Ag2GeTe3 (space group Cmc2_1) / r²SCAN with spin–orbit coupling (remark: The undoped crystal's own electrons and holes change the coefficient by 10 μV/K or more up to 10¹⁸ per cm³ at 300 K, up to 10¹⁹ at 600 K and up to 10²⁰ at 900 K, and the second set's often at heavier doping and lower temperature too. Those values, of which some even have their sign reversed, hang on the gap, and on giving electrons and holes the same relaxation time. r2SCAN usually makes a gap too narrow. HSE06 gives these bands a gap of 0.44 eV) / ni(300 K) 1.7e+17 cm⁻³ / ni(600 K) 5.1e+18 cm⁻³ / ni(900 K) 2.9e+19 cm⁻³
AgK2Sb (space group Cmcm) / HSE06 with spin–orbit coupling / ni(900 K) 4.5e+15 cm⁻³
molybdenum dinitride (MoN2) (space group P-6m2) / HSE06 with spin–orbit coupling / ni(600 K) 4.2e+14 cm⁻³ / ni(900 K) 3.8e+16 cm⁻³
Pt3Cs2S4 (space group Fmmm) / r²SCAN with spin–orbit coupling / ni(900 K) 1.4e+16 cm⁻³
half-Heusler PdYSb / r²SCAN with spin–orbit coupling (remark: The undoped crystal's own electrons and holes change the coefficient by 10 μV/K or more up to 10¹⁸ per cm³ at 300 K, up to 10¹⁹ at 600 K and up to 10²⁰ at 900 K, and the second set's often at heavier doping and lower temperature too. Those values hang on the gap, and on giving electrons and holes the same relaxation time. HSE06 gives these bands a gap of 0.34 eV) / ni(300 K) 4.4e+17 cm⁻³ / ni(600 K) 8.5e+18 cm⁻³ / ni(900 K) 3e+19 cm⁻³
AlSrGeF (space group P4/nmm) / HSE06 with spin–orbit coupling / ni(300 K) 5.1e+19 cm⁻³ / ni(600 K) 9.5e+19 cm⁻³ / ni(900 K) 1.4e+20 cm⁻³
tetragonal strontium disilicide / HSE06 with spin–orbit coupling / ni(300 K) 1.7e+21 cm⁻³ / ni(600 K) 1.8e+21 cm⁻³ / ni(900 K) 1.8e+21 cm⁻³
BiScTe3 (space group R3m) / r²SCAN with spin–orbit coupling (remark: The undoped crystal's own electrons and holes change the coefficient by 10 μV/K or more up to 10¹⁹ per cm³ at 300 K, up to 10¹⁹ at 600 K and up to 10²⁰ at 900 K, and the second set's often at heavier doping and lower temperature too. Those values hang on the gap, and on giving electrons and holes the same relaxation time. r2SCAN usually makes a gap too narrow. HSE06 gives these bands a gap of 0.02 eV) / ni(300 K) 2.2e+18 cm⁻³ / ni(600 K) 1e+19 cm⁻³ / ni(900 K) 2.6e+19 cm⁻³
AuLuSi (space group P-6m2) / HSE06 with spin–orbit coupling / ni(300 K) 4.3e+20 cm⁻³ / ni(600 K) 4.6e+20 cm⁻³ / ni(900 K) 5.1e+20 cm⁻³
GaSr3N3 (space group P6_3/m) / HSE06 with spin–orbit coupling / ni(900 K) 1.7e+16 cm⁻³